Simulation summary

With BEEF-vdW, we obtain for Ga4CN2O [I-42m, no. 121] a volume of the conventional unit cell of 197.0 Å³ and a number of formula units Z of 2.
With TM, we obtain for TaGeAs [I4mm, no. 107] a volume of the unit cell (6 atoms) of 95.76 Å³.
With r2SCAN+rVV10, we obtain for La4Bi3Te [I4/mmm, no. 139] a volume of the unit cell (Z = 2) of 570.9 Å³ and a volume per atom of 35.68 Å³.
With vdW-DF-cx, we obtain for CaAuI [P4/nmm, no. 129] a unit cell volume (Z = 2) of 164.3 Å³ and a volume per atom of 27.39 Å³.
Calculations on CuP2 [P21/c, no. 14] with r2SCAN yield a volume of the unit cell (Z = 4) of 191.8 Å³.
With r2SCAN, we obtain for ScTiAs2 [R-3m, no. 166] a conventional cell volume (hexagonal axes, Z = 3) of 225.4 Å³.
With GFN1-xTB (tight binding), we obtain for Si5Ge3Sn2 [R3m, no. 160] a volume of the unit cell (hexagonal axes) of 739.6 Å³ and a number of formula units Z of 3.
With r2SCAN, we obtain for Y12Fe2Cu2Ag3 [Immm, no. 71] a volume of the conventional unit cell of 971.7 Å³ and a number of formula units Z of 2.
With r2SCAN+rVV10, we obtain for shortite Na2Ca2(CO3)3 a conventional cell volume (Z = 2) of 379.2 Å³ and a volume per atom of 11.85 Å³.
With r2SCAN+rVV10, we obtain for CsBiS2 [R-3m, no. 166] a unit cell volume (hexagonal axes) of 361.3 Å³ and a number of atoms in the cell of 12.
With HSE06, we obtain for scheelite-type LaAsO4 a cell volume V of 318.7 Å³ and a number of atoms in the cell of 24.
With r2SCAN, we obtain for MgCdSSe [P4/mmm] a conventional cell volume of 82.43 Å³ and a number of formula units Z of 1.
With CHGNet 0.3.0 (machine-learned potential), we obtain for ordered Hg0.5Zn0.5S0.5Se0.5 [P3m1, no. 156] a volume of the unit cell (12 atoms) of 300.5 Å³.
Calculations on Ba2ZnS3 [Pnma, no. 62] with r2SCAN+rVV10 yield a conventional cell volume (24 atoms) of 634.3 Å³.
With r2SCAN, we obtain for HfVB4 [P6/mmm, no. 191] a cell volume V (Z = 1) of 52.86 Å³.
Calculations on Re2O4Cl5 [P1, no. 1] with rev-vdW-DF2 yield a unit-cell volume of 240.1 Å³ and a number of atoms in the cell of 11.
Calculations on BeHgSi2P4 [I-4, no. 82] with r2SCANh yield a cell volume V (16 atoms) of 300.2 Å³ and a volume per atom of 18.76 Å³.
With PBEsol, we obtain for Laves phase RbBi2 a unit cell volume (Z = 8) of 866.6 Å³.
Calculations on CdHg5S3Se3 [Cm, no. 8] with PET-OMAD-S (machine-learned potential) yield a cell volume of 645.9 Å³ and a number of atoms in the cell of 24.
With HSE06, we obtain for MgOs2O6 [R3, no. 146] a cell volume V (hexagonal axes, 27 atoms) of 300.5 Å³.
Calculations on zircon-type TaBO4 with PBE yield a conventional cell volume (24 atoms) of 217.4 Å³.
With r2SCAN+rVV10, we obtain for Sc2BiSb [P4/mmm, no. 123] a conventional cell volume of 103.8 Å³ and a number of formula units Z of 1.
Calculations on BSe [R-3m, no. 166] with rVV10 yield a unit cell volume (hexagonal axes, Z = 6) of 199.9 Å³.
With HSE03, we obtain for Sr3MgO4 [Pm-3m, no. 221] a cell volume V of 125.6 Å³, a number of atoms in the cell of 8 and a volume per atom of 15.70 Å³.